Ba₂GePd (space group No. 38) by r2SCAN+SOC -> volume of the conventional unit cell 259.6 Å³, number of atoms in the cell 8